First-principles data

Ag2MnS3 (Cc) by DFT (r2SCAN) => phonon contribution to the Helmholtz free energy (T = 50 K) 29 meV atom⁻¹, phonon contribution to the Helmholtz free energy (T = 100 K) 22 meV atom⁻¹, phonon contribution to the Helmholtz free energy (T = 200 K) -3 meV atom⁻¹, phonon contribution to the Helmholtz free energy (T = 298 K) -39 meV atom⁻¹, phonon contribution to the Helmholtz free energy (T = 600 K) -191 meV atom⁻¹, phonon contribution to the Helmholtz free energy (T = 1000 K) -453 meV atom⁻¹
Na2Tl3InI6 (C2/m) by r2SCAN+rVV10 => average partial charge on sodium by Bader partitioning 0.87 e, average partial charge on thallium by Bader partitioning 0.59 e, average partial charge on indium by Bader partitioning 0.62 e, average partial charge on iodine by Bader partitioning -0.69 e
orthorhombic Ge2 In1 Sr1 Zn1 (Imm2) by DFT (PBEsol) => lowest zone-center optical phonon frequency (negative if imaginary) 60.79 cm^-1, electron-phonon interaction constant lambda 0.439, conduction-electron mean free path at room temperature 8.775 nm
CoRh5 (P-3m1) by DFT (r2SCAN) => Co–Rh nearest-neighbor distance 2.58 Å, smallest rhodium–rhodium separation d_min 2.67 Å